Calculated properties

| Formula | Space group | Case | Method | Remark | Result |
|---|---|---|---|---|---|
| rhombohedral BaSb2B2O7 | R32 | electrons | r2SCAN+SOC | - | Seebeck coefficient at 900 K (doping 1e+18 per cm³) -689 μV/K; Seebeck coefficient at 900 K (doping 1e+19 per cm³) -490 μV/K; Seebeck coefficient at 900 K (doping 1e+20 per cm³) -292 μV/K; Seebeck coefficient at 900 K (doping 1e+21 per cm³) -104 μV/K |
| rhombohedral LaAgSeS | R-3m | holes | r2SCAN+SOC | - | Seebeck coefficient at 900 K (doping 1e+18 per cm³) 800 μV/K; Seebeck coefficient at 900 K (doping 1e+19 per cm³) 602 μV/K; Seebeck coefficient at 900 K (doping 1e+20 per cm³) 404 μV/K; Seebeck coefficient at 900 K (doping 1e+21 per cm³) 212 μV/K |
| cubic disilver oxide | - | electrons | r2SCAN+SOC | The undoped crystal's own electrons and holes change the coefficient by 10 μV/K or more up to 10¹⁹ per cm³ at 300 K, up to 10¹⁹ at 600 K and up to 10²⁰ at 900 K, and the second set's often at heavier doping and lower temperature too. Those values hang on the gap, and on giving electrons and holes the same relaxation time. r2SCAN usually makes a gap too narrow. HSE06 gives these bands a gap of 0.99 eV | Seebeck coefficient at 900 K (doping 1e+18 per cm³) -65 μV/K; Seebeck coefficient at 900 K (doping 1e+19 per cm³) -84 μV/K; Seebeck coefficient at 900 K (doping 1e+20 per cm³) -142 μV/K |
| CIPS (copper indium phosphorus sulfide) | Cc | holes | HSE06+SOC | - | Seebeck coefficient at 900 K (doping 1e+18 per cm³) 797 μV/K; Seebeck coefficient at 900 K (doping 1e+19 per cm³) 598 μV/K; Seebeck coefficient at 900 K (doping 1e+20 per cm³) 400 μV/K; Seebeck coefficient at 900 K (doping 1e+21 per cm³) 202 μV/K |
| orthorhombic Ba2SrTi3O9 | Cmm2 | holes | HSE06+SOC | - | Seebeck coefficient at 900 K (doping 1e+18 per cm³) 771 μV/K; Seebeck coefficient at 900 K (doping 1e+19 per cm³) 573 μV/K; Seebeck coefficient at 900 K (doping 1e+20 per cm³) 376 μV/K; Seebeck coefficient at 900 K (doping 1e+21 per cm³) 190 μV/K |
| monoclinic ZnMo2O7 | P2_1 | holes | r2SCAN+SOC | - | Seebeck coefficient at 900 K (doping 1e+18 per cm³) 778 μV/K; Seebeck coefficient at 900 K (doping 1e+19 per cm³) 579 μV/K; Seebeck coefficient at 900 K (doping 1e+20 per cm³) 380 μV/K; Seebeck coefficient at 900 K (doping 1e+21 per cm³) 178 μV/K |
| WO3 | P21/c | holes | r2SCAN+SOC | - | Seebeck coefficient at 900 K (doping 1e+18 per cm³) 856 μV/K; Seebeck coefficient at 900 K (doping 1e+19 per cm³) 658 μV/K; Seebeck coefficient at 900 K (doping 1e+20 per cm³) 460 μV/K; Seebeck coefficient at 900 K (doping 1e+21 per cm³) 265 μV/K |
| trigonal Ge2Sb2Se5 | P-3m1 | electrons | r2SCAN+SOC | The undoped crystal's own electrons and holes change the coefficient by 10 μV/K or more up to 10²⁰ per cm³ at 300 K, up to 10²⁰ at 600 K and up to 10²¹ at 900 K, and the second set's often at heavier doping and lower temperature too. Those values hang on the overlap, and on giving electrons and holes the same relaxation time. r2SCAN can close a real gap. HSE06 gives these bands no gap | Seebeck coefficient at 900 K (doping 1e+18 per cm³) -29 μV/K; Seebeck coefficient at 900 K (doping 1e+19 per cm³) -31 μV/K; Seebeck coefficient at 900 K (doping 1e+20 per cm³) -49 μV/K; Seebeck coefficient at 900 K (doping 1e+21 per cm³) -75 μV/K |
| Ba2MgGa2P4 | C2/m | electrons | r2SCAN+SOC | The undoped crystal's own electrons and holes change the coefficient by 10 μV/K or more up to 10¹⁸ per cm³ at 600 K and up to 10¹⁹ at 900 K, and the second set's often at heavier doping and lower temperature too. Those values hang on the gap, and on giving electrons and holes the same relaxation time. r2SCAN usually makes a gap too narrow. HSE06 gives these bands a gap of 0.91 eV | Seebeck coefficient at 900 K (doping 1e+18 per cm³) -89 μV/K; Seebeck coefficient at 900 K (doping 1e+19 per cm³) -226 μV/K; Seebeck coefficient at 900 K (doping 1e+20 per cm³) -260 μV/K; Seebeck coefficient at 900 K (doping 1e+21 per cm³) -69 μV/K |
| Ag2HgSnTe3S | Cm | holes | HSE06+SOC | - | Seebeck coefficient at 900 K (doping 1e+18 per cm³) -80 μV/K; Seebeck coefficient at 900 K (doping 1e+19 per cm³) 366 μV/K; Seebeck coefficient at 900 K (doping 1e+20 per cm³) 262 μV/K; Seebeck coefficient at 900 K (doping 1e+21 per cm³) 126 μV/K |
| trigonal PbB2O3F2 | P31m | holes | r2SCAN+SOC | - | Seebeck coefficient at 900 K (doping 1e+18 per cm³) 853 μV/K; Seebeck coefficient at 900 K (doping 1e+19 per cm³) 654 μV/K; Seebeck coefficient at 900 K (doping 1e+20 per cm³) 456 μV/K; Seebeck coefficient at 900 K (doping 1e+21 per cm³) 258 μV/K |
| Ruddlesden–Popper K2La2Ti3O10 | - | holes | r2SCAN+SOC | - | Seebeck coefficient at 900 K (doping 1e+18 per cm³) 843 μV/K; Seebeck coefficient at 900 K (doping 1e+19 per cm³) 645 μV/K; Seebeck coefficient at 900 K (doping 1e+20 per cm³) 446 μV/K; Seebeck coefficient at 900 K (doping 1e+21 per cm³) 247 μV/K |
| orthorhombic PbZrO3 (lead(II) zirconate) | Imma | holes | HSE06+SOC | - | Seebeck coefficient at 900 K (doping 1e+18 per cm³) 688 μV/K; Seebeck coefficient at 900 K (doping 1e+19 per cm³) 490 μV/K; Seebeck coefficient at 900 K (doping 1e+20 per cm³) 296 μV/K; Seebeck coefficient at 900 K (doping 1e+21 per cm³) 129 μV/K |
| tetragonal KInTe2 | I4/mcm | holes | r2SCAN+SOC | The undoped crystal's own electrons and holes change the coefficient by 10 μV/K or more up to 10¹⁸ per cm³ at 900 K, and the second set's often at heavier doping and lower temperature too. Those values hang on the gap, and on giving electrons and holes the same relaxation time. r2SCAN usually makes a gap too narrow. HSE06 gives these bands a gap of 1.58 eV | Seebeck coefficient at 900 K (doping 1e+18 per cm³) 698 μV/K; Seebeck coefficient at 900 K (doping 1e+19 per cm³) 514 μV/K; Seebeck coefficient at 900 K (doping 1e+20 per cm³) 318 μV/K; Seebeck coefficient at 900 K (doping 1e+21 per cm³) 131 μV/K |
| monoclinic CaNbF7 | P2_1/m | holes | r2SCAN+SOC | - | Seebeck coefficient at 900 K (doping 1e+18 per cm³) 829 μV/K; Seebeck coefficient at 900 K (doping 1e+19 per cm³) 630 μV/K; Seebeck coefficient at 900 K (doping 1e+20 per cm³) 432 μV/K; Seebeck coefficient at 900 K (doping 1e+21 per cm³) 236 μV/K |
| triclinic Y3BiO7 | P-1 | holes | r2SCAN+SOC | - | Seebeck coefficient at 900 K (doping 1e+18 per cm³) 803 μV/K; Seebeck coefficient at 900 K (doping 1e+19 per cm³) 605 μV/K; Seebeck coefficient at 900 K (doping 1e+20 per cm³) 407 μV/K; Seebeck coefficient at 900 K (doping 1e+21 per cm³) 210 μV/K |
| trigonal BaCa2Bi2 | P-3m1 | holes | HSE06+SOC | - | Seebeck coefficient at 900 K (doping 1e+18 per cm³) 649 μV/K; Seebeck coefficient at 900 K (doping 1e+19 per cm³) 486 μV/K; Seebeck coefficient at 900 K (doping 1e+20 per cm³) 298 μV/K; Seebeck coefficient at 900 K (doping 1e+21 per cm³) 142 μV/K |
| monoclinic Ba(BF4)2 (barium tetrafluoroborate) | C2/m | electrons | HSE06+SOC | - | Seebeck coefficient at 900 K (doping 1e+18 per cm³) -649 μV/K; Seebeck coefficient at 900 K (doping 1e+19 per cm³) -451 μV/K; Seebeck coefficient at 900 K (doping 1e+20 per cm³) -260 μV/K; Seebeck coefficient at 900 K (doping 1e+21 per cm³) -111 μV/K |
| tetragonal Ba5Sb2O2 | P4/mmm | electrons | r2SCAN+SOC | The undoped crystal's own electrons and holes change the coefficient by 10 μV/K or more up to 10¹⁸ per cm³ at 600 K and up to 10¹⁹ at 900 K, and the second set's often at heavier doping and lower temperature too. Those values hang on the gap, and on giving electrons and holes the same relaxation time. r2SCAN usually makes a gap too narrow. HSE06 gives these bands a gap of 0.68 eV | Seebeck coefficient at 900 K (doping 1e+18 per cm³) -129 μV/K; Seebeck coefficient at 900 K (doping 1e+19 per cm³) -288 μV/K; Seebeck coefficient at 900 K (doping 1e+20 per cm³) -142 μV/K |
| monoclinic BiInTe3 | P2_1/m | electrons | r2SCAN+SOC | The undoped crystal's own electrons and holes change the coefficient by 10 μV/K or more up to 10¹⁸ per cm³ at 300 K, up to 10¹⁹ at 600 K and up to 10²⁰ at 900 K, and the second set's often at heavier doping and lower temperature too. Those values hang on the gap, and on giving electrons and holes the same relaxation time. r2SCAN usually makes a gap too narrow. HSE06 gives these bands a gap of 0.24 eV | Seebeck coefficient at 900 K (doping 1e+18 per cm³) -54 μV/K; Seebeck coefficient at 900 K (doping 1e+19 per cm³) -66 μV/K; Seebeck coefficient at 900 K (doping 1e+20 per cm³) -110 μV/K |
| cubic BaSnO3 | Pm-3m | holes | r2SCAN+SOC | - | Seebeck coefficient at 900 K (doping 1e+18 per cm³) 853 μV/K; Seebeck coefficient at 900 K (doping 1e+19 per cm³) 656 μV/K; Seebeck coefficient at 900 K (doping 1e+20 per cm³) 457 μV/K; Seebeck coefficient at 900 K (doping 1e+21 per cm³) 261 μV/K |
| rock-salt stannous telluride | - | holes | HSE06+SOC | - | Seebeck coefficient at 900 K (doping 1e+18 per cm³) 70 μV/K; Seebeck coefficient at 900 K (doping 1e+19 per cm³) 130 μV/K; Seebeck coefficient at 900 K (doping 1e+20 per cm³) 188 μV/K |
| monoclinic Cd2Zn2TeSe3 | C2 | electrons | HSE06+SOC | - | Seebeck coefficient at 900 K (doping 1e+18 per cm³) -372 μV/K; Seebeck coefficient at 900 K (doping 1e+19 per cm³) -187 μV/K; Seebeck coefficient at 900 K (doping 1e+20 per cm³) -64 μV/K |
| hexagonal CaZnPb | P6_3mc | electrons | HSE06+SOC | - | Seebeck coefficient at 900 K (doping 1e+18 per cm³) -55 μV/K; Seebeck coefficient at 900 K (doping 1e+19 per cm³) -56 μV/K; Seebeck coefficient at 900 K (doping 1e+20 per cm³) -60 μV/K; Seebeck coefficient at 900 K (doping 1e+21 per cm³) -63 μV/K |
| orthorhombic CaTiS3 (calcium titanium sulfide) | Pnma | holes | HSE06+SOC | - | Seebeck coefficient at 900 K (doping 1e+18 per cm³) 517 μV/K; Seebeck coefficient at 900 K (doping 1e+19 per cm³) 415 μV/K; Seebeck coefficient at 900 K (doping 1e+20 per cm³) 239 μV/K; Seebeck coefficient at 900 K (doping 1e+21 per cm³) 117 μV/K |
| monoclinic terbium oxide hydroxide | - | holes | r2SCAN+SOC | - | Seebeck coefficient at 900 K (doping 1e+18 per cm³) 757 μV/K; Seebeck coefficient at 900 K (doping 1e+19 per cm³) 559 μV/K; Seebeck coefficient at 900 K (doping 1e+20 per cm³) 363 μV/K; Seebeck coefficient at 900 K (doping 1e+21 per cm³) 185 μV/K |
| monoclinic Ba2SiTe4 | P2_1/m | electrons | HSE06+SOC | - | Seebeck coefficient at 900 K (doping 1e+18 per cm³) -639 μV/K; Seebeck coefficient at 900 K (doping 1e+19 per cm³) -441 μV/K; Seebeck coefficient at 900 K (doping 1e+20 per cm³) -246 μV/K; Seebeck coefficient at 900 K (doping 1e+21 per cm³) -82 μV/K |
| lambda-lanthanum orthoborate | - | electrons | HSE06+SOC | - | Seebeck coefficient at 900 K (doping 1e+18 per cm³) -810 μV/K; Seebeck coefficient at 900 K (doping 1e+19 per cm³) -612 μV/K; Seebeck coefficient at 900 K (doping 1e+20 per cm³) -414 μV/K; Seebeck coefficient at 900 K (doping 1e+21 per cm³) -216 μV/K |
| CsSr2Nb3O10 | P4/mmm | electrons | HSE06+SOC | - | Seebeck coefficient at 900 K (doping 1e+18 per cm³) -526 μV/K; Seebeck coefficient at 900 K (doping 1e+19 per cm³) -328 μV/K; Seebeck coefficient at 900 K (doping 1e+20 per cm³) -133 μV/K |
| orthorhombic LiCl·H2O | Cmcm | electrons | r2SCAN+SOC | - | Seebeck coefficient at 900 K (doping 1e+18 per cm³) -541 μV/K; Seebeck coefficient at 900 K (doping 1e+19 per cm³) -345 μV/K; Seebeck coefficient at 900 K (doping 1e+20 per cm³) -162 μV/K |
| orthorhombic C3H4AgN3 | Pna2_1 | electrons | r2SCAN+SOC | - | Seebeck coefficient at 900 K (doping 1e+18 per cm³) -729 μV/K; Seebeck coefficient at 900 K (doping 1e+19 per cm³) -531 μV/K; Seebeck coefficient at 900 K (doping 1e+20 per cm³) -336 μV/K; Seebeck coefficient at 900 K (doping 1e+21 per cm³) -153 μV/K |
| rhombohedral diantimony triselenide | R-3m | electrons | r2SCAN+SOC | The undoped crystal's own electrons and holes change the coefficient by 10 μV/K or more up to 10¹⁸ per cm³ at 300 K, up to 10¹⁹ at 600 K and up to 10¹⁹ at 900 K, and the second set's often at heavier doping and lower temperature too. Those values, of which some even have their sign reversed, hang on the gap, and on giving electrons and holes the same relaxation time. r2SCAN usually makes a gap too narrow. HSE06 gives these bands a gap of 0.19 eV | Seebeck coefficient at 900 K (doping 1e+19 per cm³) -80 μV/K; Seebeck coefficient at 900 K (doping 1e+20 per cm³) -154 μV/K |